Calculated properties

According to r²SCAN, GaAl₆ (R3̄m) has a magnetic moment per formula unit of 0.00 μB.
According to r²SCAN, MoPt₆Ni₅ (Immm) has a magnetic moment per formula unit of 4.02 μB.
According to PBE+U, Ag₂MnO₃ (Cmc2₁) (remark: another spin order may be lower) has a magnetic moment per formula unit of 3.0 μB.
At the r2SCAN+rVV10 level, CaCoB (P4/nmm) shows a magnetic moment per formula unit of 0.00 μB.
At the GGA-PBEsol level, Ta₄ReSi₃ (I4/mcm) shows a magnetic moment per formula unit of 0.00 μB.
At the GGA-PBE level, BaMn₂As₄ (Fddd) (remark: another spin order may be lower) shows a magnetic moment per formula unit of 2.97 μB.
According to r²SCAN, Li₅AsF₂ (P4/nmm) has a magnetic moment per formula unit of 0.00 μB.
According to r²SCAN, rutile-type PdF₂ has a magnetic moment per formula unit of 0.00 μB.
According to r2SCAN+rVV10, Tc₄C (P3̄m1) has a magnetic moment per formula unit of 0.00 μB.
At the r²SCAN level, La₂Ni₁₂Zn₂Al₃ (R32) shows a magnetic moment per formula unit of 0.00 μB.
At the LDA level, PuAl₂ (Cmmm) shows a magnetic moment per formula unit of 0.00 μB.
According to r²SCAN, Nb₄SiSeS₃ (I4/mcm) has a magnetic moment per formula unit of 0.00 μB.
At the r²SCAN level, AgGeSiP₃ (Cm) shows a magnetic moment per formula unit of 0.00 μB.
According to rev-vdW-DF2, VMoSe3Te (Imm2) (remark: another spin order may be lower) has a magnetic moment per formula unit of 0.80 μB.
According to r²SCAN, Li₅Sc₂Ti₆C₃ (R3̄m) (remark: the magnetic order is undecided) has a magnetic moment per formula unit of 1.01 μB.
According to GGA-PBE, LaRh2Ga3 (P6/mmm) has a magnetic moment per formula unit of 0.00 μB.
At the r²SCAN level, NbH (Fm3̄m) shows a magnetic moment per formula unit of 0.00 μB.
At the GGA-PBEsol level, Fe₃Co₂Pd₂ (R3m) (remark: another spin order may be lower) shows a magnetic moment per formula unit of 11.91 μB.
According to r²SCAN, Cu₃ZnGa₂ (R3m) has a magnetic moment per formula unit of 0.00 μB.
At the r²SCAN level, BeAl₂O₄ (Pnma) shows a magnetic moment per formula unit of 0.00 μB.
At the GGA-PBEsol level, MgMnCu₂N (P4/mmm) (remark: not the ground state) shows a magnetic moment per formula unit of 2.45 μB.
According to GGA-PBEsol, MnCu₃Zn₄ (P4/mmm) (remark: another spin order may be lower) has a magnetic moment per formula unit of 2.60 μB.
According to AM05, Ba₂FeLi (R3m) (remark: not the ground state) has a magnetic moment per formula unit of 2.37 μB.
At the r2SCAN+D4 level, monoclinic ScOF shows a magnetic moment per formula unit of 0.00 μB.